Calculated properties

[r2SCAN-L] tetragonal Au2PtSc (P4/mmm): cell volume V = 70.51 Å³, number of formula units Z = 1
[r2SCAN meta-GGA] LuNi4InSi (F-43m): volume of the conventional unit cell (28 atoms) = 480.2 Å³